[r2SCAN with HSE06 band edges] Mg4P6N12S [I-43m], S vacancy, in the growth that favours it most (remark: further charges may be stable): E_form at the VBM (q = +2) = -3.10 eV, E_form at the VBM (q = +1) = -1.12 eV, E_form at the VBM (q = 0) = 1.56 eV, E_form at the VBM (q = -1) = 6.96 eV, E_form at the VBM (q = -2) = 12.90 eV, E_form at the VBM (q = -3) = 19.34 eV
[r2SCAN] Nb4FeCu3 [P4/mmm]: density = 8.751 g cm⁻³, average nearest-neighbor distance ⟨dNN⟩ = 2.694 Å, a = 2.790 Å, unit-cell edge length c = 15.06 Å, mean distance between the Nb site and its first-shell neighbors = 2.824 Å
[r2SCAN+rVV10 with HSE06 band edges] Cu₂MgSnTe₄ [I-4], Sb_Sn, in the growth that favours it most: midgap formation energy = 0.70 eV
[r2SCAN] La₄MgAl₂ [R-3m]: resistivity–mean free path product along the worst axis = 24.0 ×10⁻¹⁶ Ω m²
[MS1] magnesium boronitride (Mg₃BN₃) [P4/mmm], -2.4% uniaxial strain along [110]: E_strain = 3.093 meV/atom, applied uniaxial stress (σ > 0 for tension) = -3.789 GPa
[r2SCAN+U shifted to the HSE06 gap] SrUF₆ [Fm-3m]: static refractive index n(0) = 1.37, ε∞ = 1.88, real part of the complex refractive index at 589 nm = 1.38, Abbe value = 69, direct absorption edge (α = 1 μm⁻¹) = 6.78 eV, calculated blueshift of the absorption onset from the bandgap = 3.15 eV
[r2SCAN with hybrid band edges] amorphous BeTiO3 on GaN (remark: a learned potential made the glass): ΔEv (barrier for holes) = 1.137 eV
[r2SCAN] ScAsO₃ [R3m]: calculated Eg (direct) = 4.88 eV
[r2SCAN+rVV10 with HSE06 band edges] LiTlS [P4/nmm], Sᵢ (remark: further charges may be stable): (0/2-) defect level above the top of the valence band = 1.45 eV, (0/2-) defect level below the bottom of the conduction band = 0.06 eV
[r2SCAN+rVV10 and r2SCAN] Sr2ZnSbAs [Cmc21]: average ħω_LO = 20 meV
[PBEsol] Hf₃ZrMo₆Cr₂ [R3m]: lowest zone-center optical phonon frequency (negative if imaginary) = 90.05 cm-1
[WC] barium yttrium tantalate (Ba₂YTaO₆) [P4/mmm] (remark: doubtful: it includes the strain energy of another functional's geometry): formation enthalpy = -3.26 eV atom⁻¹
[r2SCAN] CsCuCdF6 [Imma]: magnitude of the Cu quadrupole coupling constant = 26.4 MHz, highest nuclear quadrupole resonance frequency of copper = 13.2 MHz, cadmium electric field gradient (Vzz) = 8.41 ×10²¹ V/m², quadrupole asymmetry parameter for cadmium = 0.75
[r2SCAN] Ca₂MnPt₄Ge₃ [P-4m2]: relative change in magnetic moment per unit volumetric strain, (dM/M)/(dV/V) = 0.53, bulk modulus under hydrostatic loading = 107 GPa
[r2SCAN+rVV10 shifted to the HSE06 gap] CsSbSiS₄ [P2₁/m]: n (λ = 589 nm, E at 3° to c) = 2.48, index of refraction for b-polarized light (589 nm) = 2.59, refractive index at 589 nm for light polarized almost perpendicular to the bc plane = 2.60
[r2SCAN] Pd₈Sn₂B [Immm]: abs. cross section per particle volume (small sphere in water, 400–700 nm) = 21 μm²/μm³, abs. cross section per particle volume (small sphere in water, 700–1350 nm) = 5.3 μm²/μm³
[r2SCAN] MnV₄Se₈ [F-43m], at 600 K: cubic anharmonicity of the forces at classical thermal amplitudes as a percentage of the harmonic term = 24, 4ph percentage of the scattering rate of heat-carrying modes = 7, 100 × κC/(κP + κC) = 4
[r2SCAN] MgMn₂Ni₉ [P4/mmm]: lightness in the CIE L*a*b* color space = 83, redness (a*) = -1, b* coordinate in CIELAB colour space = 3, CIELAB chroma = 3
[r2SCAN] stumpflite (PtSb), (10-11) surface plane, Pt termination above Sb: work function = 4.95 eV
[r2SCAN] Ca₂Ni₂P [C2/c]: lightness in the CIE L*a*b* color space = 76, redness (a*) = -1, b* coordinate in CIELAB colour space = 7, CIELAB chroma = 7
[r2SCAN] calcium ethanedioate (CaC₂O₄) [Pmna], (001) surface plane, CaO termination above 2 O: Ca surface-atom displacement along the outward normal, referenced to the slab center = -0.22 Å, O surface-atom displacement along the outward normal, referenced to the slab center = -0.07 Å
[r2SCAN] Y₂Pt₄Al₃Sn [P-4m2]: real part of the dielectric function at 633 nm = -5.5, ε″(633 nm) = 13
[r2SCAN] ThSiS [I4/mmm]: sulfur electric field gradient (Vzz) = -1.75 ×10²¹ V/m², quadrupole asymmetry parameter for sulfur = 0.00, magnitude of the S quadrupole coupling constant = 2.94 MHz, highest nuclear quadrupole resonance frequency of sulfur = 1.47 MHz
[HISS+SOC] Ti₆PdSb₂ [P-62m]: density of states N(E) averaged over approximately EF ± 0.2 eV = 0.540 states/eV per atom